Simulation summary

[r²SCAN+U] orthorhombic CuPd3O6 (No. 65): V_zz(Cu) = -21.1 ×10²¹ V/m², electric field gradient asymmetry η at the copper nucleus = 0.09, magnitude of C_Q(Cu) = 112 MHz, maximum copper nuclear quadrupole resonance (NQR) frequency = 56.1 MHz
[r2SCAN meta-GGA] cubic Li15Pd4 (No. 220): V_zz(Pd) = -0.68 ×10²¹ V/m², electric field gradient asymmetry η at the palladium nucleus = 0.00, magnitude of C_Q(Pd) = 10.8 MHz, maximum palladium nuclear quadrupole resonance (NQR) frequency = 3.25 MHz
[r²SCAN+rVV10] monoclinic Na2Tl2Se3 (No. 12): V_zz(Na) = 1.11 ×10²¹ V/m², electric field gradient asymmetry η at the sodium nucleus = 0.02, magnitude of C_Q(Na) = 2.80 MHz, maximum sodium nuclear quadrupole resonance (NQR) frequency = 1.40 MHz, V_zz(Tl) = -22.0 ×10²¹ V/m², electric field gradient asymmetry η at the thallium nucleus = 0.24
[r2SCAN meta-GGA] monoclinic AgIn6Sn3 (No. 11): V_zz(Ag) = -2.85 ×10²¹ V/m², electric field gradient asymmetry η at the silver nucleus = 0.45
[r2SCAN meta-GGA] hexagonal Y3Mg3CuZnAl (No. 174): V_zz(Y) = 4.34 ×10²¹ V/m², electric field gradient asymmetry η at the yttrium nucleus = 0.74, V_zz(Mg) = -0.10 ×10²¹ V/m², electric field gradient asymmetry η at the magnesium nucleus = 0.94, magnitude of C_Q(Mg) = 0.460 MHz, maximum magnesium nuclear quadrupole resonance (NQR) frequency = 0.123 MHz
[r²SCAN+rVV10] Cs2BaSnO4 (I-4): V_zz(O) = 8.23 ×10²¹ V/m², electric field gradient asymmetry η at the oxygen nucleus = 0.42, magnitude of C_Q(O) = 5.09 MHz, maximum oxygen nuclear quadrupole resonance (NQR) frequency = 1.48 MHz
[r2SCAN meta-GGA] tetragonal Ca2CuAu3Zn4 (No. 115): V_zz(Ca) = 1.50 ×10²¹ V/m², electric field gradient asymmetry η at the calcium nucleus = 0.08, magnitude of C_Q(Ca) = 1.48 MHz, maximum calcium nuclear quadrupole resonance (NQR) frequency = 0.317 MHz, V_zz(Cu) = 1.48 ×10²¹ V/m², electric field gradient asymmetry η at the copper nucleus = 0.00
[r2SCAN meta-GGA] tetragonal Tm2Cu2In (No. 127): V_zz(Cu) = 4.02 ×10²¹ V/m², electric field gradient asymmetry η at the copper nucleus = 0.93, magnitude of C_Q(Cu) = 21.4 MHz, maximum copper nuclear quadrupole resonance (NQR) frequency = 12.1 MHz, V_zz(In) = 9.92 ×10²¹ V/m², electric field gradient asymmetry η at the indium nucleus = 0.00
[r²SCAN+rVV10] tetragonal In2GeTe (No. 122): V_zz(In) = -22.4 ×10²¹ V/m², electric field gradient asymmetry η at the indium nucleus = 0.47, magnitude of C_Q(In) = 417 MHz, maximum indium nuclear quadrupole resonance (NQR) frequency = 68.3 MHz, V_zz(Ge) = -0.40 ×10²¹ V/m², electric field gradient asymmetry η at the germanium nucleus = 0.00
[r2SCAN meta-GGA] FePd5S (P4/mmm): V_zz(Fe) = 4.73 ×10²¹ V/m², electric field gradient asymmetry η at the iron nucleus = 0.00, V_zz(S) = 1.10 ×10²¹ V/m², electric field gradient asymmetry η at the sulfur nucleus = 0.00, magnitude of C_Q(S) = 1.85 MHz, maximum sulfur nuclear quadrupole resonance (NQR) frequency = 0.925 MHz
[r2SCAN meta-GGA] cubic Ba2Sr6PdAu (No. 225): V_zz(Au) = 0.00 ×10²¹ V/m²
[r2SCAN meta-GGA] hexagonal Sc3Ti4 (No. 176): V_zz(Sc) = 3.54 ×10²¹ V/m², electric field gradient asymmetry η at the scandium nucleus = 0.18, magnitude of C_Q(Sc) = 18.9 MHz, maximum scandium nuclear quadrupole resonance (NQR) frequency = 4.03 MHz
[r²SCAN+U] monoclinic SrCo4O8 (No. 12): V_zz(Sr) = -12.2 ×10²¹ V/m², electric field gradient asymmetry η at the strontium nucleus = 0.21, magnitude of C_Q(Sr) = 90.3 MHz, maximum strontium nuclear quadrupole resonance (NQR) frequency = 15.0 MHz
[r²SCAN+rVV10] orthorhombic Sr2AlSbTe5 (No. 36): V_zz(Al) = -1.03 ×10²¹ V/m², electric field gradient asymmetry η at the aluminum nucleus = 0.63, magnitude of C_Q(Al) = 3.65 MHz, maximum aluminum nuclear quadrupole resonance (NQR) frequency = 1.03 MHz, V_zz(Sb) = -6.51 ×10²¹ V/m², electric field gradient asymmetry η at the antimony nucleus = 0.15
[r²SCAN+U] tetragonal Rb2NaCeF6 (No. 87): V_zz(Rb) = -3.70 ×10²¹ V/m², electric field gradient asymmetry η at the rubidium nucleus = 0.00, magnitude of C_Q(Rb) = 12.0 MHz, maximum rubidium nuclear quadrupole resonance (NQR) frequency = 5.98 MHz, V_zz(Na) = 0.118 ×10²¹ V/m², electric field gradient asymmetry η at the sodium nucleus = 0.00
[r²SCAN+U] tetragonal Rb2NaPuOF5 (No. 107): V_zz(Rb) = -2.98 ×10²¹ V/m², electric field gradient asymmetry η at the rubidium nucleus = 0.06, magnitude of C_Q(Rb) = 9.61 MHz, maximum rubidium nuclear quadrupole resonance (NQR) frequency = 4.81 MHz, V_zz(Na) = -0.081 ×10²¹ V/m², electric field gradient asymmetry η at the sodium nucleus = 0.25
[r2SCAN meta-GGA] tetragonal La2CuGa (No. 123): V_zz(La) = -2.43 ×10²¹ V/m², electric field gradient asymmetry η at the lanthanum nucleus = 0.00, magnitude of C_Q(La) = 12.1 MHz, maximum lanthanum nuclear quadrupole resonance (NQR) frequency = 2.60 MHz, V_zz(Cu) = -0.24 ×10²¹ V/m², electric field gradient asymmetry η at the copper nucleus = 0.00
[r2SCAN meta-GGA] monoclinic TiCu8Zn2 (No. 12): V_zz(Ti) = -1.84 ×10²¹ V/m², electric field gradient asymmetry η at the titanium nucleus = 0.88, magnitude of C_Q(Ti) = 11.0 MHz, maximum titanium nuclear quadrupole resonance (NQR) frequency = 2.17 MHz, V_zz(Zn) = -0.93 ×10²¹ V/m², electric field gradient asymmetry η at the zinc nucleus = 0.96
[r2SCAN meta-GGA] orthorhombic HfAgAu2 (No. 59): V_zz(Ag) = 2.62 ×10²¹ V/m², electric field gradient asymmetry η at the silver nucleus = 0.19
[r²SCAN+rVV10] monoclinic Sr2PdBr (No. 11): V_zz(Br) = -0.97 ×10²¹ V/m², electric field gradient asymmetry η at the bromine nucleus = 0.39, magnitude of C_Q(Br) = 7.25 MHz, maximum bromine nuclear quadrupole resonance (NQR) frequency = 3.71 MHz
[r2SCAN meta-GGA] tetragonal Sr5Pt2In (No. 140): V_zz(In) = -0.04 ×10²¹ V/m²
[r2SCAN meta-GGA] orthorhombic CeIn2WO8 (No. 65): V_zz(W) = -6.74 ×10²¹ V/m², electric field gradient asymmetry η at the tungsten nucleus = 0.41
[r2SCAN meta-GGA] BaAg2CuV2O8 (P-1): V_zz(Ba) = -9.96 ×10²¹ V/m², electric field gradient asymmetry η at the barium nucleus = 0.19, magnitude of C_Q(Ba) = 56.9 MHz, maximum barium nuclear quadrupole resonance (NQR) frequency = 28.6 MHz
[r2SCAN meta-GGA] tetragonal Mg5Ag4Sn (No. 123): V_zz(Sn) = -5.53 ×10²¹ V/m², electric field gradient asymmetry η at the tin nucleus = 0.00